Calculated properties

Crystal & Space group & Theory & Remark & Result \\
\hline
Os1 Sb4 & C2/m, #12 & r2SCAN meta-GGA & - & net moment 0.00 μB/formula unit \\
Bi3AsTe3 & P21/m & HSE06+D3 & - & total magnetic moment 0.00 μB/formula unit \\
La1 O2 Se1 Y1 & P3m1, #156 & r2SCAN meta-GGA & - & net moment per formula unit 0.00 μB \\
Hg2SO3F2 & Pm & r2SCAN+D4 & - & magnetic moment 0.00 μB/formula unit \\
rhombohedral dichromium trisulfide & - & HSE03 & - & total spin moment per formula unit 0.00 μB \\
N6 Nb2 Pr3 & I4/mmm, #139 & r2SCAN meta-GGA & 4f moments left out & net moment per formula unit 0.00 μB \\
Cr1 Cu1 F6 Li1 & P4₂nm, #102 & PBE+U & another spin order may be lower & total spin moment per formula unit 2.00 μB \\
PdSiS & Pca21 & r2SCAN meta-GGA & - & net magnetic moment per f.u. 0.00 μ_B \\
Nd1 O3 Y1 & Cmc2₁, #36 & r2SCAN meta-GGA & 4f moments left out & net magnetic moment per f.u. 0.00 μ_B \\
Ba1 F1 O2 & Cm, #8 & r2SCAN meta-GGA & - & magnetic moment 1.0 μB/formula unit \\
K2 Mg1 Si1 Te4 & I4̄2m, #121 & r2SCAN meta-GGA & - & net moment 0.00 μB/formula unit \\
Co1 Fe1 & Cmmm, #65 & r2SCAN meta-GGA & - & total magnetic moment 4.61 μB per formula unit \\
As1 Bi1 Se2 & R3̄m, #166 & DFT (PBEsol) & - & magnetic moment 0.00 μB/formula unit \\
MnRhTe & F-43m & WC & - & magnetic moment 4.01 μB per formula unit \\
Mo2 O16 Ta1 Y5 & P2/c, #13 & r2SCAN meta-GGA & - & net magnetic moment per f.u. 0.00 μ_B \\
RbK3Mg2Sb2 & P4mm & r2SCAN meta-GGA & the magnetic order is undecided & net magnetic moment 0.01 μB/formula unit \\